Calculated properties

## tetragonal YNiBC [P4/nmm, #129]
r2SCAN results
N(EF): 0.17 per eV per atom

## monoclinic LaSn3S6 [P21/m, #11]
r2SCAN+rVV10 results
N(EF): 0.40 per eV per atom

## tetragonal TiMo5Ga2 [P-4m2, #115]
r2SCAN results
N(EF): 0.55 per eV per atom

## orthorhombic SrCaCuAu [Amm2, #38]
r2SCAN results
N(EF): 0.59 per eV per atom